Simulation summary

Ni2VTeO6 (space group R3)
functional: r²SCAN
remark: another spin order may be lower
total magnetic moment per formula unit: 1.08 μB

Sn2VO3(BO3) (space group Pc)
functional: r2SCAN+rVV10
remark: the magnetic order is undecided
total magnetic moment per formula unit: 1.9 μB

Ga8In8Cu3Eu4 (space group P4/mmm)
functional: PBE+U
total magnetic moment per formula unit: 0.00 μB

Fe2MnCs2Se4 (space group Ibam)
functional: r²SCAN
remark: the magnetic order is undecided
total magnetic moment per formula unit: 3.00 μB

zincblende MnAs
functional: r²SCAN
total magnetic moment per formula unit: 4.0 μB

MoSe3 (space group P1)
functional: r2SCAN+rVV10
total magnetic moment per formula unit: 0.00 μB

Al4AgCo2 (space group R-3m)
functional: optB86b-vdW
remark: another spin order may be lower
total magnetic moment per formula unit: 1.13 μB

Mn3Ge (space group I4/mmm)
functional: GGA-PBEsol
total magnetic moment per formula unit: 0.90 μB

AuNa3O3 (space group P42/mnm)
functional: r²SCAN
total magnetic moment per formula unit: 0.00 μB

Mn3HgS2Te2 (space group R3m)
functional: HSE
remark: not the ground state
total magnetic moment per formula unit: 15.00 μB

Ni2CoP (space group I-4)
functional: GGA-PBEsol
total magnetic moment per formula unit: 0.00 μB

RaZn2P2 (space group Pnma)
functional: r²SCAN
total magnetic moment per formula unit: 0.00 μB